DFT results

Compound; Space group; System; Method; Result
CsCl-type AlRu; -; -; AM05; "density of states within about 0.2 eV of the Fermi level 0.772 states/eV per atom; mean Fermi velocity 5.706 10⁵ m/s"
LiO3Ru; #47; on the lattice of RuAgO3; DFT-r2SCAN; density of states within about 0.2 eV of the Fermi level 0.692 states/eV per atom
Hf6FeNi; I4/mmm; (100) surface, 6.7 Å film; DFT-HSE06; density of states within about 0.2 eV of the Fermi level 0.740 states/eV per atom
Au3Sb2; #164; -; SCAN+rVV10; density of states within about 0.2 eV of the Fermi level 0.399 states/eV per atom
AlB2-type B2Ta; -; -; vdW-DF-cx; "density of states within about 0.2 eV of the Fermi level 0.344 states/eV per atom; mean Fermi velocity 8.684 10⁵ m/s"
Al4CuIr2Ru; #99; -; DFT-HSE06; density of states within about 0.2 eV of the Fermi level 0.162 states/eV per atom
Al5Ni2Ti; #139; -; SCAN; density of states within about 0.2 eV of the Fermi level 0.295 states/eV per atom
cubic double perovskite Ba2MoO6Y; -; (110)-oriented surface, 11.8 Å film; BEEF-vdW; density of states within about 0.2 eV of the Fermi level 0.555 states/eV per atom
Pd5Au; Cmmm; (100) surface, 7.8 Å film; DFT-HSE06; density of states within about 0.2 eV of the Fermi level 0.915 states/eV per atom
Cu2P; #225; -; TPSS; "density of states within about 0.2 eV of the Fermi level 0.390 states/eV per atom; mean Fermi velocity 7.794 10⁵ m/s"
ordered Sn0.5Si0.125Ge0.375; #25; +6.75% shear strain between [001] and [100]; DFT-r2SCAN; "density of states within about 0.2 eV of the Fermi level 0.086 states/eV per atom; energy relative to the unstrained cell 15.61 meV/atom; shear stress 2.632 GPa"
CoOsSn4; #97; -; DFT-r2SCAN; density of states within about 0.2 eV of the Fermi level 0.501 states/eV per atom
Zr5Fe; C2/m; -; vdW-DF-C09; density of states within about 0.2 eV of the Fermi level 1.157 states/eV per atom
NiAs-type ScTe; P63/mmc; -1.6% uniaxial strain along [11-20]; DFT (LDA); "density of states within about 0.2 eV of the Fermi level 0.870 states/eV per atom; mean Fermi velocity 2.850 10⁵ m/s"
AlRu2Ta3; #123; (110)-oriented surface, 8.4 Å film; DFT-PBEsol; density of states within about 0.2 eV of the Fermi level 0.599 states/eV per atom
Ge2Mg; #191; -; WC; "density of states within about 0.2 eV of the Fermi level 0.412 states/eV per atom; mean Fermi velocity 11.11 10⁵ m/s; energy relative to the R-3m structure 82.89 meV/atom"